NiPdZnAl [P4mm] by DFT-r2SCAN => shear modulus 51.5 GPa, Young's modulus 140 GPa, Poisson ratio 0.36, density 8.31 g/cm³, hydrostatic bulk modulus 167 GPa, universal anisotropy index 4.7
CuAu-type copper indium sulfide, H interstitial defect (H(i)), defect formation energy minimized over growth conditions by r²SCAN with HSE06 band edges => formation energy with Fermi level at valence band top (charge +1) 0.85 eV, formation energy with Fermi level at valence band top (charge 0) 1.96 eV, formation energy with Fermi level at valence band top (charge -1) 3.09 eV
Fe3Pd8 [C2/m, #12] by DFT-r2SCAN => log moment slope with log volume 0.15, hydrostatic bulk modulus 183 GPa
KMgCl3 [P4/mbm] by DFT-r2SCAN => strongest infrared line 278 cm-1, strongest infrared line's intensity 326 km/mol, total infrared intensity 1107 km/mol, highest polar longitudinal frequency 349 cm-1
CaRh3Te6 [P-31m], (0001) surface by DFT-r2SCAN => work function 3.19 eV
MnPt3O6 [Cmmm] by r²SCAN+U => mean spins with what they induce (Mn) 5 μB
Mg2MnN3 [P-1], -2% uniaxial strain along [001] by SOGGA11 => largest spin moment on one atom 0.856 μB
Ti [P6/mmm], +1% uniaxial strain along [0001] by rMS-RPBEl => mean Fermi velocity 2.158 10⁵ m/s, energy relative to the unstrained cell 1.100 meV/atom, uniaxial stress, positive in tension 2.513 GPa